First-principles data

Within optB86b-vdW, lead sulfide (P4/ncc) is found to have a volume of the conventional unit cell (Z = 20) of 1065 Å³ and a volume per atom of 26.62 Å³.
Within vdW-DF2, Sn₃PbSeS₃ (P4/mmm) is found to have a volume of the conventional unit cell of 239.4 Å³, a number of formula units Z of 1 and a volume per atom of 29.93 Å³.
ScZrN (R3m) was studied in r²SCAN, where its volume of the conventional unit cell (hexagonal axes, Z = 9) equals 425.2 Å³.
Al₄B₃P₃As₄ (R3m) was studied in GGA-PBEsol, where its volume of the conventional unit cell (hexagonal axes) equals 749.5 Å³ and its number of formula units Z equals 3.
Be3ZnO3S (Pm) was studied in SevenNet-0 (machine-learned potential), where its volume of the conventional unit cell (Z = 1) equals 81.12 Å³.
Sn4PbMgSe6 (C2/m) was studied in MACE-MPA-0 (machine-learned potential), where its volume of the conventional unit cell equals 655.3 Å³, its number of formula units Z equals 2 and its volume per atom equals 27.30 Å³.
Zn₂TeS (I4̄2d) was studied in r2SCAN+rVV10, where its volume of the conventional unit cell equals 374.4 Å³ and its number of formula units Z equals 4.
Within r2SCAN+rVV10, PbSnO3 (R-3c) is found to have a volume of the conventional unit cell (hexagonal axes, 30 atoms) of 401.1 Å³.
Within GGA-PBE, beryllium oxide (Fm3̄m) is found to have a volume of the conventional unit cell (Z = 4) of 48.36 Å³.
Within r2SCAN+U+rVV10, PbMnSBr₂ (Pnma) is found to have a volume of the conventional unit cell of 524.4 Å³ and a number of formula units Z of 4.
Na2HOCl (P21/m) was studied in LDA, where its volume of the conventional unit cell equals 139.7 Å³ and its number of atoms in the cell equals 10.
Co₃Sn₃Si (Cm) was studied in r²SCAN, where its volume of the conventional unit cell equals 232.6 Å³ and its number of atoms in the cell equals 14.
Within GGA-PBEsol, tungsten dioxide (P2₁/c) is found to have a volume of the conventional unit cell of 119.0 Å³, a number of atoms in the cell of 12 and a volume per atom of 9.915 Å³.
Within r2SCAN+rVV10, Sc₆GaBi (P4/mmm) is found to have a volume of the conventional unit cell of 178.8 Å³, a number of atoms in the cell of 8 and a volume per atom of 22.35 Å³.
B3N2P (C222) was studied in GGA-PBEsol, where its volume of the conventional unit cell (Z = 4) equals 184.1 Å³.
Within GGA-PBEsol, HfZr3 (P-6m2) is found to have a volume of the conventional unit cell of 89.05 Å³, a number of formula units Z of 1 and a volume per atom of 22.26 Å³.
Within PET-OMAD-S (machine-learned potential), Ba₂Pb₂SbSe₂Br (I4/mmm) is found to have a volume of the conventional unit cell of 555.6 Å³ and a number of formula units Z of 2.
Hf₅Se₄ (I4/m) was studied in r²SCAN, where its volume of the conventional unit cell equals 381.4 Å³, its number of atoms in the cell equals 18 and its volume per atom equals 21.19 Å³.
Sr2W2N5 (C2/m) was studied in r²SCAN, where its volume of the conventional unit cell equals 280.1 Å³, its number of atoms in the cell equals 18 and its volume per atom equals 15.56 Å³.
Within r²SCAN, Nb₄C₃Bi₂ (P3̄m1) is found to have a volume of the conventional unit cell of 149.9 Å³ and a number of atoms in the cell of 9.
Pb4TiO6 (Cc) was studied in r²SCAN, where its volume of the conventional unit cell equals 836.9 Å³ and its number of atoms in the cell equals 44.
Within PET-OMat-S+D3(BJ) (machine-learned potential), ordered Mg₀.₂₅Zn₀.₇₅O (Amm2) is found to have a volume of the conventional unit cell (16 atoms) of 202.0 Å³ and a volume per atom of 12.62 Å³.
SiSb₂ (Pbam) was studied in r2SCAN+rVV10, where its volume of the conventional unit cell equals 707.0 Å³, its number of formula units Z equals 8 and its volume per atom equals 29.46 Å³.
Within GGA-PBEsol, ordered Sc₀.₇₅Al₀.₂₅N (Pmmm) is found to have a volume of the conventional unit cell (16 atoms) of 169.0 Å³.
Within GGA-PBEsol, thoreaulite (Ta₂SnO₆) is found to have a volume of the conventional unit cell (Z = 4) of 464.1 Å³.
YCuO₃ (R3̄c) was studied in GGA-PBEsol, where its volume of the conventional unit cell (hexagonal axes, 30 atoms) equals 314.7 Å³ and its volume per atom equals 10.49 Å³.
TiPoO₄ (Cc) was studied in r2SCANh, where its volume of the conventional unit cell equals 286.8 Å³, its number of formula units Z equals 4 and its volume per atom equals 11.95 Å³.
indium monotelluride (Immm) was studied in HSE, where its volume of the conventional unit cell (8 atoms) equals 239.1 Å³ and its volume per atom equals 29.88 Å³.
RhClIBr (C2) was studied in r2SCAN+D3(BJ), where its volume of the conventional unit cell equals 440.5 Å³, its number of formula units Z equals 4 and its volume per atom equals 27.53 Å³.
LaRu₂P₂ (I4/mmm) was studied in r²SCAN, where its volume of the conventional unit cell (Z = 2) equals 177.7 Å³.
HfVGe (P4/nmm) was studied in GGA-PBEsol, where its volume of the conventional unit cell (Z = 2) equals 96.38 Å³.
Within PET-MAD-S 1.6 (machine-learned potential), HgSrN (P4₂/mmc) is found to have a volume of the conventional unit cell (6 atoms) of 128.9 Å³.